At the r2SCAN level, cubic double perovskite strontium magnesium molybdate shows a highest O NQR frequency of 0.031 MHz.

According to r2SCAN + spin-orbit coupling, LaZrSbO6 [P-31c] has a spin splitting ΔEVB of 0.00 meV, a linear-in-k valence-band spin-splitting parameter of 0.00 eV Å, a spin-splitting energy ΔE (CB) of 0.00 meV and a linear spin-splitting coefficient of the conduction band of 0.00 eV Å.

At the r2SCAN level, the B_C-C_i complex in 4H-silicon carbide (remark: B_C–C_i(+3) has rearranged away from the named sites) shows a binding energy Eb (positive if bound) for B_C^{•} + C_i^{••} → (B_C–C_i)^{•••} of 4.67 eV.

According to r2SCAN, hexagonal Ni2SnTe [P-6m2] has a mean imaginary dielectric constant ε₂ due to interband transitions at wavelengths of 800 to 2500 nm of 31.

According to r2SCAN+rVV10, Ca2TeI2 [R-3m] has a formation enthalpy of -1.9 eV/atom.

According to HSE06, V_Sn in berndtite (tin disulfide) [P-3m1] (remark: further charges may be stable) has a charge-state transition level (+2/+4) referenced to the VBM of 0.99 eV, a charge-state transition level (+2/+4) under the CBM of 1.32 eV, a charge-state transition level (0/+2) referenced to the VBM of 1.00 eV, a charge-state transition level (0/+2) under the CBM of 1.32 eV, a charge-state transition level (−2/0) referenced to the VBM of 2.17 eV and a charge-state transition level (−2/0) under the CBM of 0.15 eV.

At the r2SCAN+U level, Ra2TaMoO6 [Fm-3m] shows an average partial charge on radium by Bader partitioning of 1.62 e, an average partial charge on tantalum by Bader partitioning of 2.94 e, an average partial charge on molybdenum by Bader partitioning of 1.98 e and an average partial charge on oxygen by Bader partitioning of -1.36 e.

At the r2SCAN level, monoclinic RaSc2F8 [C2/m] shows an electric field gradient (EFG) Vzz at radium nuclei of 3.47 ×10²¹ V/m², an electric field gradient asymmetry η at the radium nucleus of 0.54, an electric field gradient (EFG) Vzz at scandium nuclei of 1.14 ×10²¹ V/m², an electric field gradient asymmetry η at the scandium nucleus of 0.98, an absolute value of the nuclear quadrupole coupling constant of scandium of 6.04 MHz and a highest Sc NQR frequency of 1.16 MHz.

According to r2SCAN, NbW2Mo3 [Imma] has a DOS(EF) (with SOC) of 0.43 per eV per atom.

According to r2SCAN, orthorhombic Sr4AlSn3 [Pmm2] (remark: metallic, and in good metals electrons carry most of the heat) has a K/μ of 1.42, a compressional wave velocity of 3.96 km s⁻¹, a sound velocity vT (shear mode) of 2.39 km s⁻¹, a vm of 2.64 km s⁻¹, a TD of 241 K and a minimum lattice thermal conductivity of 0.46 W/(m K).

According to r2SCAN+rVV10, Fm-3m NaI(100) on Fdd2 Ba3P4(010) has a work of separation (WoS) of 0.365 J/m^2, a d_min (film–substrate) of 2.88 Å and an interface dipole of 0.594 eV.

At the r2SCAN+rVV10 level, cubic PbGeTe2 [Fd-3m] shows a modulus of rigidity of 35.4 GPa and a Young's modulus of 86 GPa.

According to r2SCAN+rVV10, the (0001) surface of Li2TaN2F [P-3m1] (remark: may be polar) has an E_surf of 2.4 J/m^2.

At the r2SCAN level, CrB-type nickel monoboride shows a mean atoms-in-molecules (AIM) basin volume for Ni of 8.9 Å^3 and a mean atoms-in-molecules (AIM) basin volume for B of 6.9 Å^3.

According to r2SCAN+rVV10, a film of FeSi(110) on Cu2O(110) has a d_min (film–substrate) of 1.71 Å.

According to r2SCAN, tetragonal NiGa5 [I4/mcm] has a calculated density of 7.15 g cm⁻³, a formation energy ΔEcp relative to the most competing phases of 35 meV atom⁻¹, a cohesive energy per atom of 3.29 eV/atom and a density of states at the Fermi level of 0.21 per eV per atom.

At the r2SCAN+SOC level, Mg2Zr3In3 [C222] shows an electronic DOS in a window of about ±0.4 eV centered on the Fermi energy of 0.821 states/eV per atom.

At the r2SCAN+U level, EuOs4Sb12 [Im-3] shows an average spin moment ms per Eu site including the moments it induces of 6.31 μB.

At the r2SCAN with HSE06 band edges level, Ti_i in germanium shows a number of unpaired spins in charge state +2 of 2 and a number of unpaired spins in charge state +1 of 3.

According to r2SCAN, rhombohedral Na4GaNp3S8 [R-3m] has a magnitude of the Np spin magnetic moment with spin-orbit coupling of 3.34 μB and a total ms (with SOC) of 11.00 μB per formula unit.

At the r2SCAN level, orthorhombic Ba3Pd2Zn3 [Cmcm] shows an imaginary dielectric function ε2 (interband only) at 3 eV of 7.4 and an imaginary dielectric function ε2 (interband only) at 5 eV of 3.1.

At the r2SCAN level, orthorhombic La3Ag2Zn3 [Cmcm] shows a D(EF) of 0.97 per eV per atom.

At the rev-vdW-DF2 level, monoclinic CuSb2Se6 [C2/m] shows a formation enthalpy of -0.1 eV/atom.

At the HSE06 level, orthorhombic BaReO3 [Pnnm] shows a magnetic moment per atom of 0.0 μB/atom.